Calculated properties

| Crystal | Space group | Theory | Effective electron mass at 10° to the [1−11] direction [m₀] | Effective electron mass at 11° to the [1−1−1] direction [m₀] | Effective electron mass at 12° to the [11−1] direction [m₀] |
|---|---|---|---|---|---|
| CrTiO3 | P1 | r²SCAN+U | 2.4 | 5.1 | 18 |